Simulation summary

According to r2SCAN, Hf2Te5 (P-3m1) has a formation energy of -0.83 eV/atom.

At the r2SCAN level, Sc₂NiAu (Fm3̄m) shows an interband ε2 (0.5 eV) of 15, an interband ε2 (0.75 eV) of 8.0, an interband ε2 (1 eV) of 5.9, an interband ε2 (1.25 eV) of 4.0, an interband ε2 (1.5 eV) of 4.5 and an interband ε2 (2 eV) of 8.2.

According to r²SCAN+rVV10 shifted to the HSE06 gap, ordered K₀.₇₅Na₀.₂₅TlBr₂ (R3̄m) has a refractive index at 589 nm (across c) of 1.96 and a refractive index at 589 nm (along c) of 1.98.

At the r2SCAN level, OsAsTe (P21/c) shows an energy above hull of 0.0 meV/atom, a cohesive energy of 4.69 eV/atom, a density of 10.82 g/cm³ and a formation energy with spin-orbit coupling of -0.254 eV/atom. Measurements on it find a density of 10.99 g/cm³ (arsenopyrite type, 298 K, X-ray density).